## Ba2Pd6SiP in #166
r2SCAN results
elastic constant C11: 146 GPa
elastic constant C12: 78.3 GPa
elastic constant C13: 80.8 GPa
elastic constant C33: 135 GPa
elastic constant C44: 25.8 GPa
elastic constant C14: -9.0 GPa

## Cs3InO3 in #14
r2SCAN+rVV10 results
phonon free energy Fph(50 K): 33 meV per atom
phonon free energy Fph(100 K): 26 meV per atom
phonon free energy Fph(200 K): 1 meV per atom
phonon free energy Fph(298 K): -34 meV per atom
phonon free energy Fph(600 K): -183 meV per atom
phonon free energy Fph(1000 K): -439 meV per atom

## Ca2MnBiO6(010) slab in #12, 8.3 Å slab
r2SCAN+rVV10 results
remark: not the ground state
N(E) within ~0.2 eV of EF: 0.132 states/eV per atom
spin polarization around the Fermi energy: 99.99 %
maximum local spin moment: 2.753 μB

## In3ZrF7 in #1
r2SCAN and r2SCAN+rVV10 results
remark: signs depend on the cell's orientation
optical-phonon contribution to the Pockels tensor element r11: -12.7 pm/V
optical-phonon contribution to the Pockels tensor element r53: -8.41 pm/V
optical-phonon contribution to the Pockels tensor element r63: -5.87 pm/V
optical-phonon contribution to the Pockels tensor element r23: 5.49 pm/V
optical-phonon contribution to the Pockels tensor element r52: -4.97 pm/V
optical-phonon contribution to the Pockels tensor element r13: 4.28 pm/V

## glassy Si0.89Al0.06B0.05O0.369N1.051
r2SCAN results
remark: a learned potential made the glass
static dielectric constant ε0: 7.409

## BeHg2STe2 in #156
PET-OMat-S (machine-learned potential) results
mean atomic volume: 29 Å^3/atom

## ordered YbIn1.5Ga0.5 in #156
r2SCAN results
position of the reflectivity dip: 410 nm
reflectance at the local minimum of the reflection spectrum: 59 %

## TlScSeS in #160
r2SCAN+rVV10 results
distance to the convex hull: 20 meV per atom
atomization energy per atom: 4.60 eV/atom
theoretical density: 6.15 g/cm3
SOC-corrected formation energy: -1.475 eV/atom

## CaBe13 in #226
r2SCAN results
intraband plasma frequency Ωp: 3.1 eV
root mean square electron velocity on the Fermi surface: 0.58 ×10⁶ m/s
density of states at the Fermi level for both spins: 0.10 per eV per atom
electron–phonon coupling constant λ: 0.19
electron-phonon coupling parameter for transport: 0.20
energy below which phonons contribute 50% of the transport coupling constant λtr: 60 meV

## NbMnRuGa in #216, biaxial ε∥ = -4.5%, (001) plane
LDA (VWN) results
magnetic moment: 0.2 Bohr magnetons per atom

## BaSF6 in #5
r2SCAN results
electron effective mass: 2.40 mₑ

## Mo2NCl8 in #13
r2SCAN+U+rVV10 results
antiferromagnetic-to-paramagnetic transition temperature: 11 K
mean-field transition temperature TMF: 32 K
TCW: -23 K
total magnon bandwidth W_mag: 19 meV
largest spin-wave velocity: 10 km s⁻¹
slowest magnon speed: 3.1 km s⁻¹

## RuSbAs in P2/m
r2SCAN results
theoretical E_gap with SO coupling: 0.00 eV

## Ti8C3P2N3 in P-3m1
r2SCAN results
intraband plasma frequency: 2.56 eV
RMS Fermi velocity: 3.08 ×10⁵ m/s
electrical resistivity times electron MFP: 25.1 ×10⁻¹⁶ Ω m²
lowest Drude plasma frequency: 2.08 eV
Drude plasma energy (maximum over directions): 2.77 eV
resistivity–mean free path product along the best axis: 21.3 ×10⁻¹⁶ Ω m²

## NbRu4Sn3 in #139
r2SCAN results
average Bader volume of Nb: 13.0 Å^3
average Bader volume of Ru: 17.6 Å^3
average Bader volume of Sn: 15.6 Å^3

## Mg3Ag4In in #166
r2SCAN results
ρλ along the worst axis: 12.8 ×10⁻¹⁶ Ω m²

## Cs2RbCoH6 in #225
r2SCAN results
elastic constant C11: 41.2 GPa
elastic constant C12: 15.5 GPa
elastic constant C44: 15.5 GPa

## SrMg9Ga3 in #12
r2SCAN results
Re εr at 633 nm wavelength: -22
absorptive part ε2 of the complex permittivity for 633 nm light: 20

## LaNb3O9 in P21/m, (10-2) surface, ending in 2 O over 2 O and LaO, from the bulk band edges
HSE06 results
valence band maximum below the vacuum level: 8.4 eV

## Cu2SiSe3 in #9, biaxial ε∥ = +4.5%, (100) plane
PBEsol results
median photon energy hν for optical transitions: 2.150 eV
strain energy: 33.88 meV per atom
⟨σ∥⟩ (tension positive): 5.613 GPa

## MgAu4Al(001) slab in #12, top layer half a plane of Al, then Au
r2SCAN results
workfunction: 4.4 eV

## Li4FeGeO6 in #5
r2SCAN+U results
average iron spin moment with its induced spin polarisation included: 4 μB

## V2NiPd9 in #123
r2SCAN results
shortest V–Pd bond length: 2.67 Å
shortest Ni–Pd bond length: 2.73 Å
nearest-neighbour spacing d(Pd–Pd): 2.73 Å

## AgAuZn2 in Fm-3m
PBEsol+SOC results
superconducting gap Δ: 0.044 meV
London penetration depth λL: 27 nm
coherence length in the superconducting state: 4500 nm
electronic specific heat coefficient γ including electron-phonon enhancement: 3.3 mJ/(K² mol of formula units)
density of states at the Fermi level for both spins: 0.24 per eV per atom
intraband plasma frequency Ωp: 9.0 eV

## Ni8Al2P in #71
r2SCAN results
intraband plasma frequency: 3.52 eV
RMS Fermi velocity: 3.09 ×10⁵ m/s
electrical resistivity times electron MFP: 14.2 ×10⁻¹⁶ Ω m²
lowest Drude plasma frequency: 2.89 eV
Drude plasma energy (maximum over directions): 3.83 eV
resistivity–mean free path product along the best axis: 11.4 ×10⁻¹⁶ Ω m²

## ScTiCoIr in #216
r2SCAN results
magnetic moment: 0.3 Bohr magnetons per atom

## Ga5SeS4 in Immm
PBEsol results
remark: without LO-TO splitting
highest phonon wavenumber at q = 0 (without LO–TO splitting): 229 cm⁻¹

## BaNiIrGe2 in #119
r2SCAN results
Ba 5d PDOS at EF (states/eV/Ba atom): 0.46
Ni 3d PDOS at EF (states/eV/Ni atom): 0.52
Ir 5d PDOS at EF (states/eV/Ir atom): 0.48
Ge 4s PDOS at EF (states/eV/Ge atom): 0.031
Ge 4p PDOS at EF (states/eV/Ge atom): 0.34

## GaAl7O12 in R-3, Al 2p core level, reference: aluminium, in space group 225
r2SCAN results
EB measured from E_VBM: 71.88 eV
shift in binding energy: -0.82 eV
core-level shift excluding final-state screening: -3.27 eV
core-hole screening contribution to the binding energy shift: 2.45 eV

## Ca3MnO4 in #65
r2SCAN+U results
largest local spin moment inside an integration sphere: 4.36 μB

## RhGe2 in I4/mcm
r2SCAN results
ε2^inter(3 eV): 16
ε2^inter(5 eV): 15

## NiSb (10-10) [P63/mmc] deposited on Co2B (101) [I4/mcm]
r2SCAN+rVV10 results
work of separation per unit area: 2.31 J m-2
shortest film–substrate distance: 2.00 Å
work function difference (NiSb minus Co2B): 0.262 eV